Q: What does HSEsol give for Al2 Bi1 Ga1 In3 P5 (space group Cm, No. 8)?
A: The harmonic mean of the directional hole effective masses is 0.210 mₑ and the formation energy referenced to the Cm phases of In3Al3P5Bi and In3Ga3P5Bi is 1.748 meV per atom.

Q: What does r2SCAN+U give for F7 Tl4 W1 (space group C2/m, No. 12)?
A: The magnitude of the W spin magnetic moment with spin-orbit coupling is 1.47 Bohr magnetons.